With r2SCAN, we obtain for HfTi<sub>2</sub>N<sub>3</sub> [P-3m1] a unit cell volume of 122.8 Å³ and a number of formula units Z of 2.
With WC, we obtain for InGa<sub>2</sub>Al<sub>3</sub>As<sub>6</sub> [P3m1] a unit cell volume of 285.3 Å³ and a number of atoms in the cell of 12.
With HSE06, we obtain for NpZn3 [Pm-3m] (remark: not the ground state) a cell volume of 79.14 Å³, a number of formula units Z of 1 and a volume per atom of 19.78 Å³.
With PBEsol, we obtain for K2Ni3S4 [Fddd] a cell volume V (72 atoms) of 1446 Å³.